Computed values

formula, symmetry, case, method, result
NaLi2Bi, Immm, -, r²SCAN, volume 21.1 Å³/atom
Nb₃VWReB₄, Pm, (101) slab, r²SCAN, surface energy γ 3.49 J/m2
calcium rhodium boride CaRh₂B₂, Fddd, -, HSE06+SOC, undoped a-axis Seebeck coefficient at 300 K -19 uV/K; undoped a-axis Seebeck coefficient at 600 K -33 uV/K; undoped a-axis Seebeck coefficient at 900 K -44 uV/K; Seebeck coefficient Sb of the undoped material at 300 K 9 uV/K; Seebeck coefficient Sb of the undoped material at 600 K 20 uV/K; Seebeck coefficient Sb of the undoped material at 900 K 32 uV/K
CaB₄O₇, Cmcm, (001) plane strained biaxially by +3.6%, mTASK, calculated minimum direct energy gap 9.088 eV
MnFePd₃Ni₃ intermetallic, C2/m, -, SevenNet-0 (machine-learned potential), volume 13.0 Å³/atom
calcium magnesium silicide CaMgSi, P2₁/m, -, r²SCAN, Bader volume averaged over Ca sites 14.9 Å3; Bader volume averaged over Mg sites 7.7 Å3; Bader volume averaged over Si sites 45.7 Å3
Y₂CoNiSn₄ intermetallic, Pm, -, r²SCAN, average Bader charge of Y 1.66 e; average Bader charge of Co -0.65 e; average Bader charge of Ni -0.78 e; average Bader charge of Sn -0.47 e
Co2ZnC, R3m, -, r²SCAN, volume 10.1 Å³/atom
Ti2RuAl, P4/mmm, -, r²SCAN, ⟨ε2^inter⟩ (800–2500 nm) 36
MgZn2CdTe2Se2, Pm, -, PBEsol, electron band mass 0.10 m_0
tantalum ruthenium selenide TaRuSe₄, Pmn2₁, -, r2SCAN+rVV10, average Bader charge of Ru 0.37 e; average Bader charge of Ta 1.78 e; average Bader charge of Se -0.54 e
W2MnB2, Cmmm, (041) surface, r²SCAN, work function φ 4.63 eV